At the r²SCAN level, YAgGe2 [P2_1/m] shows a principal EFG component V_zz at the Y site of 0.46 ×10²¹ V/m², an electric field gradient asymmetry η at the yttrium nucleus of 0.26, a principal EFG component V_zz at the Ag site of -2.91 ×10²¹ V/m² and an electric field gradient asymmetry η at the silver nucleus of 0.18.
At the r²SCAN level, Cd2UO5 [C2/c] (temp. 300 K) shows a median mean free path of heat carriers of 3.6 nm, a thermal-conductivity-weighted median phonon group velocity of 1.7 km s⁻¹ and a κ-weighted median phonon relaxation time of 2.5 ps.
At the r²SCAN level, FeIr2 [I41/amd] shows a N(E_F) including spin-orbit coupling of 0.77 per eV per atom and a cohesion energy calculated with SO coupling of 5.89 eV per atom.
At the r²SCAN level, ordered Zr0.5Ti0.5 [Pmc2_1] shows an average volume per atom of 20 Å^3/atom.
According to r2SCAN+rVV10, Ag2CdSnSeS3 [Cm] has a c_V(298 K) of 0.300 kJ/(kg K).
According to r²SCAN, LaCu2AsN [Cmcm] has a C11 of 228 GPa, a C12 of 74.5 GPa, a C13 of 103 GPa, a C22 of 182 GPa, a C23 of 69.8 GPa and a C33 of 194 GPa.
At the PET-OMat-S+D3(BJ) (machine-learned potential) level, Y2H2SeS3 [Pm] (uniaxial strain ∥ [010]: +1.5%) shows a lowest zone-center optical phonon frequency (negative if imaginary) of 56.01 cm⁻¹.
According to r2SCAN+U, PbFe2O(BO3)2 [R32] has a theoretical smallest direct band-gap energy E_g,dir of 3.09 eV and a theoretical band gap with SOC of 2.99 eV.
According to r²SCAN, Rh3GaAl2 [P4/mmm] has an average volume per atom of 13 Å^3/atom.
At the r²SCAN level, the (100) Hf5VSi4 surface [P4/m] shows a surface formation energy of 2.3 J m-2.
According to r²SCAN, Ti3Pt4Zn2 [C2/m] has a free-carrier plasma frequency of 2.94 eV, an rms electron group velocity at E_F of 2.68 ×10⁵ m/s, a resistivity–mean free path product (ρλ) of 16.2 ×10⁻¹⁶ Ω m², a minimum unscreened plasma frequency of 2.51 eV, a largest principal plasma frequency of 3.16 eV and a ρ × λ (best axis) of 13.4 ×10⁻¹⁶ Ω m².
According to PET-OMat-S+D3(BJ) (machine-learned potential), gamma-InSe [R3m] (at 6 GPa) has an average volume per atom of 25 Å^3/atom.
According to r2SCAN with HSE06 band edges, WSi2 on GaSb(110) (remark: this method failed a lab check: a barrier's change between two contacts on one III–V crystal; this method failed a lab check: a barrier's change between two nitrides or other such compounds on Si or Ge) has a φ_Bn of 0.26 eV and a φ_Bp of 0.27 eV.
According to r2SCAN+rVV10 shifted to the HSE06 gap, CaZn2Sb2 [P-3m1] has a n(E ⊥ c) at 589 nm of 4.33 and a n_c(589 nm) of 4.61.
At the r2SCAN+rVV10 level, YZnInTe3 [Cmcm] shows a density of states effective mass for electrons of 1.2 m_0, a CB effective density of states at 300 K of 3.5e+19 cm^-3, an energy offset of the second conduction band from the first of 0.20 eV, an effective mass (holes) of 0.45 m_0, a density-of-states mass m_d* for holes of 0.77 m_0 and an effective DOS N_v (T = 300 K) of 1.7e+19 cm^-3.
At the HSE06 level, ordered Hg0.5Zn0.5Se [Ima2] shows an energy per atom referenced to the R3m atomic arrangement of -6.543 meV/atom.
According to r²SCAN, Pd3AuSn6 [R-3m] has a reflectance at 450 nm of 68 %, a reflectance at 550 nm of 69 %, a reflectance at 633 nm of 65 % and a reflectance at 650 nm of 65 %.
At the HSEsol level, antimony trifluoride [Ama2] (remark: doubtful: the result may owe much to the strain of another method's geometry) shows a power reflection coefficient at 589 nm of 6.998 %, an optical constant n at 589 nm of 1.719, an optical constant n at 193 nm of 2.391 and an Im(ñ) at 193 nm of 1.415. In experiments on it, the refractive index is 1.574 (at 589 nm, least principal value).
According to MEAM (force field), MnCoNi4 [Pmm2] (remark: without LO-TO splitting) has a highest Γ-point phonon frequency of 310 cm⁻¹.
At the r2SCAN+rVV10 level, the (0001) TlYS2 surface [R-3m] (remark: may be polar) shows a surface formation energy of 0.9 J m-2.
At the r²SCAN level, PdPtS2 [Pmna] (at 600 K) shows a frequency at which the normalised accumulated lattice thermal conductivity for 100 nm crystallites reaches 50% of 72 cm⁻¹ and a frequency at which the normalised accumulated lattice thermal conductivity for 100 nm crystallites reaches 90% of 156 cm⁻¹.
At the PBEsol level, HfZrTa2Si2 [Fmm2] shows a bulk modulus B of 181 GPa.
According to r²SCAN, PdPt6Sb [P4/mmm] has a volume-specific absorption cross-section σ_abs/V of a small sphere in H₂O (400–700 nm) of 13 μm²/μm³ and a volume-specific absorption cross-section σ_abs/V of a small sphere in H₂O (700–1350 nm) of 3.7 μm²/μm³.
According to r2SCAN+rVV10, recoil-free γ-ray resonance absorption by antimony-121 in Ba2GaSbO [P2_1/m] has an antimony isomer shift referenced to InSb of 0.87 mm/s, an e²qQ for Sb of 7.50 mm/s, a principal EFG component V_zz at the Sb site of -17.1 ×10²¹ V/m² and an electric field gradient asymmetry η at the antimony nucleus of 0.37.